Computed values

Within r²SCAN+rVV10, amorphous Na–O–K–Ba–P (6.1 at.% Na, 62.5 at.% O, 6.7 at.% K, 3.8 at.% Ba and 20.9 at.% P) (remark: a learned potential made the glass; this method failed its lab check; its conductivities tend to be low) is found to have a κ_AF(600 K) of 0.461 W m-1 K-1.

Within PBEsol, TiTaMo3 [Fmm2] is found to have a density of states within about 0.2 eV of the Fermi energy of 0.904 states/eV per atom.

Li2H6PtO6 [P-3, No. 147] was studied in r²SCAN+D3(BJ), where its lowest optical phonon frequency at Γ (imaginary shown as negative) equals 185.4 1/cm.

Within r2SCAN, CsY2H7 [Cmmm, No. 65] is found to have an E_form of -0.5 eV atom⁻¹.

Sc3Mg2Pd3 [P63/mcm, No. 193] was studied in isotropic Eliashberg theory in PBEsol, where its isotropic Eliashberg T_c equals 1.3 K.

BaAgAu2In [I-4m2, No. 119] was studied in r2SCAN, where its Ba 5d partial density of states at the Fermi level per eV per Ba atom equals 0.37, its Ag 4d partial density of states at the Fermi level per eV per Ag atom equals 0.033, its Au 5d partial density of states at the Fermi level per eV per Au atom equals 0.070, its In 5s partial density of states at the Fermi level per eV per In atom equals 0.086 and its In 5p partial density of states at the Fermi level per eV per In atom equals 0.65.

CsIBr2 (cesium dibromoiodide) [Pnma, No. 62] was studied in HSE06, where its theoretical bandgap equals 3.1 eV.

the (100) AlBiO4 surface [Cmmm, No. 65] (6.5 Å film) was studied in PBEsol, where its VBM depth below vacuum equals 7.2 eV.